Simulation summary

| Compound | Space group | Functional | Result |
|---|---|---|---|
| monoclinic C40 Si39 Ti1 | Pm, monoclinic | HSE06 hybrid DFT | cell volume (80 atoms) 827.2 Å³ |
| tetragonal As1 Co2 Ga1 Nb2 | I-42d, tetragonal | MACE-MPA-0 (machine-learned potential) | cell volume 378.8 Å³; number of atoms in the cell 24 |
| tetragonal Hg1 Mg1 S4 Zn2 | P-4m2, tetragonal | PET-OMAD-S+D3(BJ) (machine-learned potential) | cell volume (8 atoms) 166.5 Å³ |
| orthorhombic Au1 Sr4 Zn3 | Pmm2, orthorhombic | r2SCAN meta-GGA | cell volume 246.6 Å³; number of atoms in the cell 8 |
| rocksalt rubidium hydride | - | GGA-PBE | cell volume 221.4 Å³; number of formula units Z 4 |
| cubic Cs₂NaBiCl₆ (cesium sodium bismuth chloride) | Fm-3m, cubic | GGA-PBEsol | cell volume (40 atoms) 1263 Å³ |
| monoclinic Cu26 Na3 | P2₁/m, monoclinic | r2SCAN+rVV10 | cell volume (58 atoms) 789.4 Å³ |
| tetragonal Al6 Hf1 W1 | P4/mmm, tetragonal | r2SCAN meta-GGA | cell volume (Z = 1) 126.3 Å³ |